formula  symmetry  theory  result
lanthanum tin silicide (La2SnSi2)  Cmmm, No. 65  DFT (r2SCAN)  unscreened plasma frequency 3.85 eV; root mean square (RMS) electron velocity on the Fermi surface 5.15 ×10⁵ m/s; electrical resistivity times electron MFP 18.4 ×10⁻¹⁶ Ω m²; plasma frequency along the direction where it is lowest 3.37 eV; highest plasma frequency ωp in any direction 4.52 eV; ρ × λ (best axis) 13.9 ×10⁻¹⁶ Ω m²
Pd6SbTe2  I4mm, No. 107  DFT (r2SCAN)  unscreened plasma frequency 4.05 eV; root mean square (RMS) electron velocity on the Fermi surface 5.24 ×10⁵ m/s; electrical resistivity times electron MFP 16.2 ×10⁻¹⁶ Ω m²; plasma frequency along the direction where it is lowest 1.59 eV; highest plasma frequency ωp in any direction 4.83 eV; ρ × λ (best axis) 11.5 ×10⁻¹⁶ Ω m²
SrCaCu2Zn2 intermetallic  P-3m1, No. 164  DFT (r2SCAN)  unscreened plasma frequency 5.64 eV; root mean square (RMS) electron velocity on the Fermi surface 7.24 ×10⁵ m/s; electrical resistivity times electron MFP 12.2 ×10⁻¹⁶ Ω m²; plasma frequency along the direction where it is lowest 3.68 eV; highest plasma frequency ωp in any direction 6.40 eV; ρ × λ (best axis) 9.61 ×10⁻¹⁶ Ω m²
Sr2PtCu intermetallic  Amm2, No. 38  DFT (r2SCAN)  unscreened plasma frequency 3.77 eV; root mean square (RMS) electron velocity on the Fermi surface 5.91 ×10⁵ m/s; electrical resistivity times electron MFP 21.9 ×10⁻¹⁶ Ω m²; plasma frequency along the direction where it is lowest 2.82 eV; highest plasma frequency ωp in any direction 4.67 eV; ρ × λ (best axis) 14.9 ×10⁻¹⁶ Ω m²
Y4GeS3  R-3m, No. 166  DFT (r2SCAN)  unscreened plasma frequency 3.55 eV; root mean square (RMS) electron velocity on the Fermi surface 6.21 ×10⁵ m/s; electrical resistivity times electron MFP 26.1 ×10⁻¹⁶ Ω m²; plasma frequency along the direction where it is lowest 2.74 eV; highest plasma frequency ωp in any direction 3.89 eV; ρ × λ (best axis) 21.5 ×10⁻¹⁶ Ω m²
VMnPtGa intermetallic  F-43m, No. 216  DFT (r2SCAN)  unscreened plasma frequency 4.63 eV; root mean square (RMS) electron velocity on the Fermi surface 5.98 ×10⁵ m/s; electrical resistivity times electron MFP 14.3 ×10⁻¹⁶ Ω m²; transport spin polarization Pt 75 %
lithium ytterbium indium germanide (LiYb2InGe2)  Pnma, No. 62  DFT (r2SCAN)  unscreened plasma frequency 0.96 eV; root mean square (RMS) electron velocity on the Fermi surface 2.37 ×10⁵ m/s; electrical resistivity times electron MFP 146 ×10⁻¹⁶ Ω m²; plasma frequency along the direction where it is lowest 0.50 eV; highest plasma frequency ωp in any direction 1.46 eV; ρ × λ (best axis) 69.1 ×10⁻¹⁶ Ω m²
Ba2AgZn3Sb4  P-4m2  r2SCAN+rVV10  unscreened plasma frequency 4.65 eV; root mean square (RMS) electron velocity on the Fermi surface 9.58 ×10⁵ m/s; electrical resistivity times electron MFP 24.5 ×10⁻¹⁶ Ω m²; plasma frequency along the direction where it is lowest 0.74 eV; highest plasma frequency ωp in any direction 5.67 eV; ρ × λ (best axis) 16.6 ×10⁻¹⁶ Ω m²
Co3PtAl4 intermetallic  P4/mmm, No. 123  DFT (r2SCAN)  unscreened plasma frequency 4.94 eV; root mean square (RMS) electron velocity on the Fermi surface 7.21 ×10⁵ m/s; electrical resistivity times electron MFP 15.1 ×10⁻¹⁶ Ω m²; plasma frequency along the direction where it is lowest 3.89 eV; highest plasma frequency ωp in any direction 5.39 eV; ρ × λ (best axis) 12.9 ×10⁻¹⁶ Ω m²
Ba3PtBi3 intermetallic  C2/m, No. 12  r2SCAN+rVV10  unscreened plasma frequency 1.89 eV; root mean square (RMS) electron velocity on the Fermi surface 3.77 ×10⁵ m/s; electrical resistivity times electron MFP 56.0 ×10⁻¹⁶ Ω m²; plasma frequency along the direction where it is lowest 1.02 eV; highest plasma frequency ωp in any direction 2.85 eV; ρ × λ (best axis) 27.6 ×10⁻¹⁶ Ω m²
ordered Hf2.5Zr1.5N  Ibam, No. 72  DFT (r2SCAN)  unscreened plasma frequency 2.86 eV; root mean square (RMS) electron velocity on the Fermi surface 2.63 ×10⁵ m/s; electrical resistivity times electron MFP 17.3 ×10⁻¹⁶ Ω m²; plasma frequency along the direction where it is lowest 2.45 eV; highest plasma frequency ωp in any direction 3.11 eV; ρ × λ (best axis) 14.6 ×10⁻¹⁶ Ω m²
MgV2Ir3 intermetallic  P4/mmm, No. 123  DFT (r2SCAN)  unscreened plasma frequency 5.02 eV; root mean square (RMS) electron velocity on the Fermi surface 4.93 ×10⁵ m/s; electrical resistivity times electron MFP 10.6 ×10⁻¹⁶ Ω m²; plasma frequency along the direction where it is lowest 3.52 eV; highest plasma frequency ωp in any direction 5.62 eV; ρ × λ (best axis) 8.75 ×10⁻¹⁶ Ω m²
nickel ruthenium copper silicide (NiRuCuSi)  F-43m, No. 216  DFT (r2SCAN)  unscreened plasma frequency 5.11 eV; root mean square (RMS) electron velocity on the Fermi surface 5.16 ×10⁵ m/s; electrical resistivity times electron MFP 10.9 ×10⁻¹⁶ Ω m²
SrAuIn4 intermetallic  Cmcm, No. 63  DFT (r2SCAN)  unscreened plasma frequency 4.63 eV; root mean square (RMS) electron velocity on the Fermi surface 8.51 ×10⁵ m/s; electrical resistivity times electron MFP 21.2 ×10⁻¹⁶ Ω m²; plasma frequency along the direction where it is lowest 4.33 eV; highest plasma frequency ωp in any direction 5.07 eV; ρ × λ (best axis) 19.1 ×10⁻¹⁶ Ω m²
Ta4Nb7 intermetallic  P-1, No. 2  DFT (r2SCAN)  unscreened plasma frequency 6.55 eV; root mean square (RMS) electron velocity on the Fermi surface 4.75 ×10⁵ m/s; electrical resistivity times electron MFP 5.97 ×10⁻¹⁶ Ω m²; plasma frequency along the direction where it is lowest 6.36 eV; highest plasma frequency ωp in any direction 6.72 eV; ρ × λ (best axis) 5.68 ×10⁻¹⁶ Ω m²
La8Mg intermetallic  I4/mmm, No. 139  DFT (r2SCAN)  unscreened plasma frequency 3.12 eV; root mean square (RMS) electron velocity on the Fermi surface 3.06 ×10⁵ m/s; electrical resistivity times electron MFP 16.7 ×10⁻¹⁶ Ω m²; plasma frequency along the direction where it is lowest 2.89 eV; highest plasma frequency ωp in any direction 3.52 eV; ρ × λ (best axis) 12.8 ×10⁻¹⁶ Ω m²
ZrRhGa2 intermetallic  Cmcm, No. 63  DFT (r2SCAN)  unscreened plasma frequency 4.13 eV; root mean square (RMS) electron velocity on the Fermi surface 4.98 ×10⁵ m/s; electrical resistivity times electron MFP 15.9 ×10⁻¹⁶ Ω m²; plasma frequency along the direction where it is lowest 3.20 eV; highest plasma frequency ωp in any direction 4.85 eV; ρ × λ (best axis) 11.4 ×10⁻¹⁶ Ω m²
Ca5Ag2Sn5 intermetallic  C2/m, No. 12  DFT (r2SCAN)  unscreened plasma frequency 3.41 eV; root mean square (RMS) electron velocity on the Fermi surface 5.53 ×10⁵ m/s; electrical resistivity times electron MFP 25.2 ×10⁻¹⁶ Ω m²; plasma frequency along the direction where it is lowest 3.35 eV; highest plasma frequency ωp in any direction 3.53 eV; ρ × λ (best axis) 23.9 ×10⁻¹⁶ Ω m²
tantalum niobium gallium carbide (Ta4Nb2Ga3C3)  C2/c, No. 15  DFT (r2SCAN)  unscreened plasma frequency 4.44 eV; root mean square (RMS) electron velocity on the Fermi surface 5.27 ×10⁵ m/s; electrical resistivity times electron MFP 14.4 ×10⁻¹⁶ Ω m²; plasma frequency along the direction where it is lowest 2.49 eV; highest plasma frequency ωp in any direction 5.14 eV; ρ × λ (best axis) 11.1 ×10⁻¹⁶ Ω m²
SrAg2Al5 intermetallic  Immm, No. 71  DFT (r2SCAN)  unscreened plasma frequency 5.31 eV; root mean square (RMS) electron velocity on the Fermi surface 9.21 ×10⁵ m/s; electrical resistivity times electron MFP 16.5 ×10⁻¹⁶ Ω m²; plasma frequency along the direction where it is lowest 4.56 eV; highest plasma frequency ωp in any direction 6.33 eV; ρ × λ (best axis) 11.8 ×10⁻¹⁶ Ω m²
ZrNiIrIn  F-43m  DFT (r2SCAN)  unscreened plasma frequency 0.96 eV; root mean square (RMS) electron velocity on the Fermi surface 2.11 ×10⁵ m/s; electrical resistivity times electron MFP 127 ×10⁻¹⁶ Ω m²
Hf2Ni4ZnIn intermetallic  P-3m1, No. 164  DFT (r2SCAN)  unscreened plasma frequency 4.58 eV; root mean square (RMS) electron velocity on the Fermi surface 4.15 ×10⁵ m/s; electrical resistivity times electron MFP 10.4 ×10⁻¹⁶ Ω m²; plasma frequency along the direction where it is lowest 4.25 eV; highest plasma frequency ωp in any direction 4.73 eV; ρ × λ (best axis) 9.59 ×10⁻¹⁶ Ω m²
La2Zn7Al intermetallic  P-4m2, No. 115  DFT (r2SCAN)  unscreened plasma frequency 4.40 eV; root mean square (RMS) electron velocity on the Fermi surface 5.01 ×10⁵ m/s; electrical resistivity times electron MFP 13.8 ×10⁻¹⁶ Ω m²; plasma frequency along the direction where it is lowest 3.52 eV; highest plasma frequency ωp in any direction 4.77 eV; ρ × λ (best axis) 12.0 ×10⁻¹⁶ Ω m²
Sc3Ni4Al2 intermetallic  C2/m, No. 12  DFT (r2SCAN)  unscreened plasma frequency 3.70 eV; root mean square (RMS) electron velocity on the Fermi surface 3.66 ×10⁵ m/s; electrical resistivity times electron MFP 14.6 ×10⁻¹⁶ Ω m²; plasma frequency along the direction where it is lowest 2.67 eV; highest plasma frequency ωp in any direction 4.84 eV; ρ × λ (best axis) 9.34 ×10⁻¹⁶ Ω m²
chalcopyrite TlCuSe2  -  DFT (r2SCAN)  unscreened plasma frequency 0.27 eV; root mean square (RMS) electron velocity on the Fermi surface 2.18 ×10⁵ m/s; plasma frequency along the direction where it is lowest 0.23 eV; highest plasma frequency ωp in any direction 0.28 eV
TiNi4Pt intermetallic  P6/mmm, No. 191  DFT (r2SCAN)  unscreened plasma frequency 2.54 eV; root mean square (RMS) electron velocity on the Fermi surface 2.19 ×10⁵ m/s; electrical resistivity times electron MFP 20.5 ×10⁻¹⁶ Ω m²; plasma frequency along the direction where it is lowest 2.22 eV; highest plasma frequency ωp in any direction 3.09 eV; ρ × λ (best axis) 12.1 ×10⁻¹⁶ Ω m²
Co5Pd intermetallic  Cmmm, No. 65  DFT (r2SCAN)  unscreened plasma frequency 6.74 eV; root mean square (RMS) electron velocity on the Fermi surface 4.76 ×10⁵ m/s; electrical resistivity times electron MFP 6.93 ×10⁻¹⁶ Ω m²; plasma frequency along the direction where it is lowest 6.56 eV; highest plasma frequency ωp in any direction 6.89 eV; ρ × λ (best axis) 6.31 ×10⁻¹⁶ Ω m²
FePt  Pmma  DFT (r2SCAN)  unscreened plasma frequency 6.12 eV; root mean square (RMS) electron velocity on the Fermi surface 6.22 ×10⁵ m/s; electrical resistivity times electron MFP 10.1 ×10⁻¹⁶ Ω m²; plasma frequency along the direction where it is lowest 5.80 eV; highest plasma frequency ωp in any direction 6.43 eV; ρ × λ (best axis) 7.34 ×10⁻¹⁶ Ω m²
Fe2Pd5Pt intermetallic  Pbam, No. 55  DFT (r2SCAN)  unscreened plasma frequency 5.05 eV; root mean square (RMS) electron velocity on the Fermi surface 5.27 ×10⁵ m/s; electrical resistivity times electron MFP 13.6 ×10⁻¹⁶ Ω m²; plasma frequency along the direction where it is lowest 4.86 eV; highest plasma frequency ωp in any direction 5.20 eV; ρ × λ (best axis) 12.7 ×10⁻¹⁶ Ω m²
barium platinum silver antimonide (Ba2Pt4AgSb3)  P-4m2, No. 115  DFT (r2SCAN)  unscreened plasma frequency 4.03 eV; root mean square (RMS) electron velocity on the Fermi surface 6.02 ×10⁵ m/s; electrical resistivity times electron MFP 18.9 ×10⁻¹⁶ Ω m²; plasma frequency along the direction where it is lowest 3.08 eV; highest plasma frequency ωp in any direction 4.42 eV; ρ × λ (best axis) 15.5 ×10⁻¹⁶ Ω m²
Ni5Zn2  Cccm  DFT (r2SCAN)  unscreened plasma frequency 3.48 eV; root mean square (RMS) electron velocity on the Fermi surface 2.49 ×10⁵ m/s; electrical resistivity times electron MFP 13.2 ×10⁻¹⁶ Ω m²; plasma frequency along the direction where it is lowest 3.27 eV; highest plasma frequency ωp in any direction 3.63 eV; ρ × λ (best axis) 11.6 ×10⁻¹⁶ Ω m²
(O2)Zn2F6  P2/c, No. 13  r2SCAN+rVV10  unscreened plasma frequency 0.52 eV; root mean square (RMS) electron velocity on the Fermi surface 1.17 ×10⁵ m/s; electrical resistivity times electron MFP 236 ×10⁻¹⁶ Ω m²; plasma frequency along the direction where it is lowest 0.12 eV; highest plasma frequency ωp in any direction 0.87 eV; ρ × λ (best axis) 89.3 ×10⁻¹⁶ Ω m²